Calculated properties

Task: estimate the r2SCAN result for ScTaO4 (I-4m2).
Answer: formation energy -3.46 eV/atom

Q: What does r2SCAN give for tetragonal CdGa₂SnAs₄ (I-42m)?
A: The formation energy is -0.31 eV/atom.

Task: estimate the LDA result for Pb2HgSn2S5 (R-3m).
Answer: formation energy -0.47 eV/atom

Measurements on KNO2 (orthorhombic) find a formation enthalpy of -369.82 kJ/mol, or -0.95823 eV/atom (298.15 K).
Task: estimate the HSE06 result for orthorhombic potassium nitrite (KNO₂) (Imm2).
Answer: formation energy -0.91 eV/atom

Task: estimate the LDA result for monoclinic ordered Pb₂ZnS₁.₅Se₁.₅ (C2/m) (remark: doubtful: it includes the strain energy of another functional's geometry).
Answer: formation energy -0.47 eV/atom

Task: estimate the r2SCAN result for URuAsO (P4/nmm).
Answer: formation energy -1.81 eV/atom

Task: estimate the r2SCANh result for triclinic Sr₁₆Ti₆IrNbO₃₂ (P-1).
Answer: formation energy -3.21 eV/atom

Q: What does r2SCAN give for orthorhombic Ca₂YMg₂ (Cmmm)?
A: The formation energy is -0.02 eV/atom.

Q: What does r2SCAN+rVV10 give for monoclinic Hg₂GeBi₄ (P2₁/m)?
A: The formation energy is 0.05 eV/atom.

Task: estimate the r2SCAN result for tetragonal ordered Mg₀.₁₂₅Zn₀.₈₇₅S (I-42m).
Answer: formation energy -1.06 eV/atom

Q: What does PBEsol give for orthorhombic ordered PbSnS₁.₅Te₀.₅ (Pmmm)?
A: The formation energy is -0.43 eV/atom.

Task: estimate the PBEsol result for cubic ZnPtAs (F-43m).
Answer: formation energy -0.32 eV/atom